Simulation summary

DFT-r2SCAN gives a neutral Mg-on-Nb antisite (6-fold site) in Mg$_2$Nb$_2$O$_7$ (space group P$\bar{1}$, No. 2) (simulation box of 44 atoms) (remark: doubtful) a calculated widest gap near the Fermi level of 2.560 eV.

r2SCAN+rVV10 gives Cl$_6$InNaRb$_2$ (space group P2$_1$/c, No. 14) a mean Bader charge (Rb) of 0.88 e, a mean Bader charge (Na) of 0.88 e, a mean Bader charge (In) of 1.76 e and a mean Bader charge (Cl) of -0.73 e.

r2SCAN+rVV10 predicts that GeIn$_2$Te$_4$Y (space group P2/m, No. 10) has a unscreened plasma energy of free electrons of 2.22 eV, a least unscreened plasma energy over polarisations of 1.80 eV, a lowest plasmon of 14.92 eV, a sunlight absorbed by an opaque piece of 52 %, a daylight through a 10 nm film of 21 % and a width of hyperbolic range of 0.00 eV.

r2SCAN+U+rVV10 gives Br$_6$CrKSr (space group P$\bar{3}$1c, No. 163) a volume of 33.5 Å³ per atom.

r2SCAN+U predicts that FeO$_6$SbY (space group P312, No. 149) (remark: without LO-TO splitting) has a highest zone-center phonon frequency of 691 cm⁻¹.

DFT-r2SCAN predicts that C$_4$Lu$_4$Ni$_{13}$ (space group Cmmm, No. 65) has a reflectance (450 nm) of 48 %, a reflectance (550 nm) of 53 %, a reflectance (633 nm) of 53 % and a reflectance (650 nm) of 54 %.

DFT-r2SCAN predicts that GaO$_3$Sc (space group R$\bar{3}$, No. 148) has a bulk over shear modulus of 2.39, a longitudinal sound speed of 8.01 km/s, a transverse sound speed of 4.15 km/s, a mean sound speed of 4.64 km/s, a Debye temperature of 629 K and a minimum lattice thermal conductivity of 1.9 W/(m K).

DFT-r2SCAN predicts that CuO$_8$Rh$_3$Sr$_2$ (space group Cm, No. 8) has an elastic constant (C11) of 191 GPa, an elastic constant (C12) of 109 GPa, an elastic constant (C13) of 71.7 GPa, an elastic constant (C22) of 221 GPa, an elastic constant (C23) of 81.9 GPa and an elastic constant (C33) of 177 GPa.

r2SCAN+rVV10 predicts that rhombohedral NaIn2PuBr6 (space group R3) has an energy above hull of 39 meV/atom, a cohesive energy of 3.29 eV/atom, a density of 4.74 g/cm³ and a formation energy with spin-orbit coupling of -1.377 eV/atom.

r2SCAN+rVV10 gives P6422 TaSi2(10-10) on I-42m Cu2ZnGeS4(110) a shortest distance across of 2.33 Å and an interface dipole of -1.07 eV.

derived from HSE06, and from the Bethe-Salpeter equation (on r2SCAN's bands, from G0W0's gap), with any spin-orbit correction predicts that Cs2NaScI6 (space group Fm-3m) has a photon energy of the first bright exciton, with its try's spin-orbit shift of 3.69 eV.

DFT-r2SCAN gives Pt$_6$ScTa (space group P4/mmm, No. 123) an interband ε2 (3 eV) of 29 and an interband ε2 (5 eV) of 8.4.

DFT-HSE06 gives a (021)-oriented surface of O$_{13}$Sc$_2$Te$_5$ (space group P$\bar{1}$, No. 2) (top layer 2 O, then Sc$_2$Te$_3$O$_7$, from the bulk band edges) a surface ionization energy of 6.96 eV.

DFT-r2SCAN predicts that tetragonal SmNi4Sn2 (space group I4/mcm) has a field gradient Vzz (Ni) of -1.92 ×10²¹ V/m², a field gradient's asymmetry (Ni) of 0.04, a quadrupole coupling size (Ni) of 7.52 MHz, a highest NQR line (Ni) of 3.76 MHz, a field gradient Vzz (Sn) of 9.94 ×10²¹ V/m² and a field gradient's asymmetry (Sn) of 0.26.

evGW@r2SCAN gives antifluorite Cl$_6$K$_2$Re (remark: not the ground state) a calculated band gap of 4.77 eV.

DFT-r2SCAN gives Co$_5$Ni$_4$Rh (space group P1, No. 1) a mean Bader basin volume (Co) of 10.5 Å³, a mean Bader basin volume (Ni) of 10.8 Å³ and a mean Bader basin volume (Rh) of 14.5 Å³.

vdW-DF-cx gives EuF$_2$ (space group Fm$\bar{3}$m, No. 225) a net magnetic moment of 2.33 μB per atom.

r2SCAN+rVV10 predicts that C6H2CdN2O4 (space group P21/c) has a hole mass (along b) of 7.7 m_e, a hole mass (at 18° from a) of 10 m_e and a hole mass (at 18° from the normal to the ab plane) of 23 m_e.

r2SCAN, against HSE06's band edges predicts that H in an interstitial position in CuO$_3$Ta (space group R$\bar{3}$c, No. 167) has a formation energy of interstitial H⁺ at the valence-band top of -0.18 eV.

DFT-r2SCAN predicts that Fe$_6$Ge$_6$Ti (space group P6/mmm, No. 191) has a net magnetic moment of 0.00 μB per atom.

r2SCAN+rVV10 predicts that GaC$_4$N$_2$H$_4$Cl$_3$ (space group C2/c, No. 15) has an electrons per atom (filled shells, Ga 4s) of 0.8, a band centre from the valence band top (filled shells, Ga 4s) of -6.99 eV, an electrons per atom (filled shells, Ga 4p) of 1.0, a band centre from the valence band top (filled shells, Ga 4p) of -2.52 eV, an electrons per atom (filled shells, C 2p) of 2.7 and a band centre from the valence band top (filled shells, C 2p) of -4.82 eV.

r2SCAN with HSE06 band edges gives an O-site vacancy in Ga$_2$O$_4$Zn (space group Imma, No. 74) (8h position, fractional coordinates 0, 0.01, 0.24) (remark: further charges may be stable) a zero phonon line (hole capture at charge +1) of 2.10 eV, a mean phonon energy (hole capture at charge +1) of 38 meV, a lower bound on the Huang Rhys factor (hole capture at charge +1) of 29.1, a classical barrier to nonradiative capture (hole capture at charge +1) of 0.22 eV and an emission peak if radiative (hole capture at charge +1) of 0.98 eV.

DFT (LDA) predicts that AlIn$_4$P$_4$Sb (space group Imm2, No. 44) (under uniaxial strain of +1.5% in the [010] direction, other dimensions fixed) has a calculated smallest direct gap of 0.209 eV.

r2SCAN+rVV10 predicts that C$_7$H$_{14}$CuN$_4$S$_2$ (space group P2$_1$, No. 4) has a field gradient Vzz (Cu) of -7.41 ×10²¹ V/m², a field gradient's asymmetry (Cu) of 0.84, a quadrupole coupling size (Cu) of 39.4 MHz and a highest NQR line (Cu) of 21.9 MHz.